Calculated properties

According to DFT-r2SCAN, Zr₃Zn₄ [I4/mmm] has a ρλ product along the least favorable axis of 49.1 ×10⁻¹⁶ Ω m².
At the DFT-r2SCAN level, Mg3NbRh4 [Pmmm] shows a ρλ product along the least favorable axis of 25.1 ×10⁻¹⁶ Ω m².
At the DFT-r2SCAN level, Zr3TiBi2 [Immm] shows a ρλ product along the least favorable axis of 37.4 ×10⁻¹⁶ Ω m².
At the DFT-r2SCAN level, Ca₂Au₃Zn₆ [P6̄2m] shows a ρλ product along the least favorable axis of 20.1 ×10⁻¹⁶ Ω m².
According to r2SCAN+U+rVV10, NiIrCl₆ [P3̄1c] has a ρλ product along the least favorable axis of 61.7 ×10⁻¹⁶ Ω m² and a spin polarization P of the electric current of 100 %.